At the r²SCAN level, Pb2Ge3C (Imm2) shows a volume of 24.1 Å³/atom.
According to r²SCAN, KLiTmF5 (P21/c) has an electron mass (along b) of 0.59 m_e, an electron mass (at 9° from the normal to the ab plane) of 0.61 m_e and an electron mass (at 9° from a) of 0.65 m_e.
According to r2SCAN+rVV10 with HSE06 band edges, P-4m2 Ga2AsP(100) [zincblende (110)] on P-4m2 InGaP2(112) [zincblende (110)], fit 3 (remark: not checked against measurements) has a valence offset (film less substrate) of 0.20 eV and a conduction offset (film less substrate) of 0.18 eV.
According to PBEsol, Mn4BC (P4/mbm) has a formation energy of -0.24 eV/atom.
According to r2SCAN+rVV10 with HSE06 band edges, Te substituting for Br (Te_Br) in Nb3SBr7 (P3m1) (Wyckoff 3d, x = 0.83, y = 0.17, z = 0.73) has a zero phonon line (hole capture at charge -1) of 1.00 eV, a relaxation energy (hole capture at charge -1) of 0.19 eV, a mean phonon energy (hole capture at charge -1) of 32 meV, a lower bound on the Huang Rhys factor (hole capture at charge -1) of 5.9, a classical barrier to nonradiative capture (hole capture at charge -1) of 0.87 eV and an emission peak if radiative (hole capture at charge -1) of 0.81 eV.
According to r²SCAN, BaSrZrNbO6 (F-43m) has a bulk modulus of 175 GPa.
At the HSE06 level, ordered Ba0.6Sr0.4Cl2 (R-3m) shows a formation energy of -2.74 eV/atom.
According to r2SCANh, KMgBiI6 (P312) ((0001)-plane biaxial strain: +0.5%) has a calculated smallest direct gap of 3.734 eV.
According to HSE06, Na2SeF6 (P-31m) has a calculated band gap of 5.69 eV.
According to r²SCAN, BaBiO(AsO4) (P-1) has an elastic constant (C24) of 6.8 GPa, an elastic constant (C25) of 6.2 GPa, an elastic constant (C26) of -22.0 GPa, an elastic constant (C34) of -9.5 GPa, an elastic constant (C35) of 11.9 GPa and an elastic constant (C36) of 16.8 GPa.
According to r2SCAN+rVV10, Nb2PtSe6 (C2/m) has a formation energy of -0.81 eV/atom.
At the r2SCAN+rVV10 level, CaGe3S4 (Pm) shows a mean Bader charge (Ca) of 1.51 e, a mean Bader charge (Ge) of 0.83 e and a mean Bader charge (S) of -1.00 e.
At the r²SCAN level, ThPtAl4Ge2 (R-3m) shows a unscreened plasma energy of free electrons of 3.78 eV, a least unscreened plasma energy over polarisations of 2.17 eV, a lowest plasmon of 15.99 eV, a sunlight absorbed by an opaque piece of 48 %, a daylight through a 10 nm film of 20 % and a width of hyperbolic range of 0.06 eV.
At the r²SCAN level, TiMo2Ga9 (Fmmm) shows a density of 7.993 g/cm³, a mean distance to the nearest neighbour of 2.634 Å, a lattice constant a of 5.300 Å, a lattice constant b of 8.534 Å, a lattice constant c of 15.93 Å and a mean distance from the Ga site to its 12 nearest neighbours of 2.778 Å.
At the PBEsol level, LuZnPO (R-3m) (remark: doubtful) shows a static dielectric constant of 19.0.
According to r²SCAN, BaRu2Al9 (P6/mmm) has an elastic constant (C11) of 135 GPa, an elastic constant (C12) of 81.1 GPa, an elastic constant (C13) of 51.8 GPa, an elastic constant (C33) of 124 GPa and an elastic constant (C44) of 66.6 GPa.
According to r²SCAN, pyrite-type platinum diphosphide (Pa-3) (temp. 600 K) has a median free path (heat carriers) of 110 nm, a median speed (heat carriers) of 3.2 km/s and a median lifetime (heat carriers) of 34 ps.
At the HSE06 level, ScInN2 (Pmc21) shows a calculated least direct gap of 3.30 eV, a density of 5.25 g/cm³ and an energy above competing phases of 182 meV/atom.
According to r²SCAN, the NaY(SeO3)2 (120) surface (Pna21) has a surface energy of 0.41 J/m2.
According to r2SCAN+D3(BJ)-ATM, K2Li2SnTe4 (Fmm2) (+3.6% biaxial strain in the (001) plane, other dimensions held) has a mean electronic relative permittivity of 5.423 and a long-wavelength refractive index (mean over directions) of 2.329.
According to HSE06+SOC, Ba4Bi2O (P21/m) has a undoped Seebeck coefficient with scattering by density of states (300 K) of -911 μV/K, a undoped Seebeck coefficient with scattering by density of states (600 K) of -483 μV/K and a undoped Seebeck coefficient with scattering by density of states (900 K) of -319 μV/K.
At the r2SCAN+rVV10 level, KTlBr4 (Pnna) shows an energy above hull of 0.0 meV/atom, a cohesive energy of 2.61 eV/atom, a density of 4.46 g/cm³ and a formation energy with spin-orbit coupling of -1.065 eV/atom.
At the HSE06 level, KHO (P21) shows a calculated band gap of 5.60 eV.
According to r²SCAN, MgSc2Hf3N6 (C2/m) has a reflectance (450 nm) of 12 %, a reflectance (550 nm) of 3 %, a reflectance (633 nm) of 59 % and a reflectance (650 nm) of 66 %.